Computed values

Calculations on holes in barium hexathiohypodiphosphate (Ba2P2S6) (space group P21/c, monoclinic) with r²SCAN with spin–orbit coupling yield a Seebeck coefficient α for a doping density of 1e+18/cm³ at 300 K of 670 μV K⁻¹, a Seebeck coefficient α for a doping density of 1e+19/cm³ at 300 K of 472 μV K⁻¹, a Seebeck coefficient α for a doping density of 1e+20/cm³ at 300 K of 282 μV K⁻¹ and a Seebeck coefficient α for a doping density of 1e+21/cm³ at 300 K of 121 μV K⁻¹.
Calculations on holes in Ge(PO4)F (space group Pnma, orthorhombic) with HSE06 with spin–orbit coupling yield a Seebeck coefficient α for a doping density of 1e+18/cm³ at 300 K of 736 μV K⁻¹, a Seebeck coefficient α for a doping density of 1e+19/cm³ at 300 K of 537 μV K⁻¹, a Seebeck coefficient α for a doping density of 1e+20/cm³ at 300 K of 341 μV K⁻¹ and a Seebeck coefficient α for a doping density of 1e+21/cm³ at 300 K of 155 μV K⁻¹.
Calculations on holes in SrTa2N4 (space group Cmcm, orthorhombic) with r²SCAN with spin–orbit coupling (remark: The undoped crystal's own electrons and holes change the coefficient by 10 μV/K or more up to 10¹⁸ per cm³ at 600 K and up to 10¹⁹ at 900 K, and the second set's often at heavier doping and lower temperature too. Those values, of which some even have their sign reversed, hang on the gap, and on giving electrons and holes the same relaxation time. r2SCAN usually makes a gap too narrow. HSE06 gives these bands a gap of 1.15 eV) yield a Seebeck coefficient α for a doping density of 1e+18/cm³ at 300 K of 609 μV K⁻¹, a Seebeck coefficient α for a doping density of 1e+19/cm³ at 300 K of 415 μV K⁻¹, a Seebeck coefficient α for a doping density of 1e+20/cm³ at 300 K of 240 μV K⁻¹ and a Seebeck coefficient α for a doping density of 1e+21/cm³ at 300 K of 100 μV K⁻¹.
With r²SCAN with spin–orbit coupling, we obtain for electron carriers in anti-K2NiF4-type K4OBr2 a Seebeck coefficient α for a doping density of 1e+18/cm³ at 300 K of -382 μV K⁻¹, a Seebeck coefficient α for a doping density of 1e+19/cm³ at 300 K of -194 μV K⁻¹ and a Seebeck coefficient α for a doping density of 1e+20/cm³ at 300 K of -59 μV K⁻¹.
With r²SCAN with spin–orbit coupling, we obtain for holes in SrZn(OH)4·H2O (space group P-1, triclinic) (remark: The holes are so heavy that they may hop rather than move in bands, which the calculation assumes) a Seebeck coefficient α for a doping density of 1e+18/cm³ at 300 K of 773 μV K⁻¹, a Seebeck coefficient α for a doping density of 1e+19/cm³ at 300 K of 575 μV K⁻¹, a Seebeck coefficient α for a doping density of 1e+20/cm³ at 300 K of 377 μV K⁻¹ and a Seebeck coefficient α for a doping density of 1e+21/cm³ at 300 K of 182 μV K⁻¹.
Calculations on electrons in Tl2PbZrS4 (space group C2/c) with r²SCAN with spin–orbit coupling (remark: The undoped crystal's own electrons and holes change the coefficient by 10 μV/K or more up to 10¹⁸ per cm³ at 900 K, and the second set's often at heavier doping and lower temperature too. Those values hang on the gap, and on giving electrons and holes the same relaxation time. r2SCAN usually makes a gap too narrow. HSE06 gives these bands a gap of 1.19 eV) yield a Seebeck coefficient α for a doping density of 1e+18/cm³ at 300 K of -367 μV K⁻¹, a Seebeck coefficient α for a doping density of 1e+19/cm³ at 300 K of -181 μV K⁻¹, a Seebeck coefficient α for a doping density of 1e+20/cm³ at 300 K of -54 μV K⁻¹ and a Seebeck coefficient α for a doping density of 1e+21/cm³ at 300 K of -20 μV K⁻¹.
Calculations on electron carriers in Cu2CdSnTe2Se2 (space group Fmm2, orthorhombic) with HSE06 with spin–orbit coupling yield a Seebeck coefficient α for a doping density of 1e+18/cm³ at 300 K of -270 μV K⁻¹, a Seebeck coefficient α for a doping density of 1e+19/cm³ at 300 K of -127 μV K⁻¹ and a Seebeck coefficient α for a doping density of 1e+20/cm³ at 300 K of -40 μV K⁻¹.
With HSE06 with spin–orbit coupling, we obtain for electron carriers in BaLa2O4 (space group Pnma, orthorhombic) a Seebeck coefficient α for a doping density of 1e+18/cm³ at 300 K of -471 μV K⁻¹, a Seebeck coefficient α for a doping density of 1e+19/cm³ at 300 K of -276 μV K⁻¹, a Seebeck coefficient α for a doping density of 1e+20/cm³ at 300 K of -110 μV K⁻¹ and a Seebeck coefficient α for a doping density of 1e+21/cm³ at 300 K of -23 μV K⁻¹.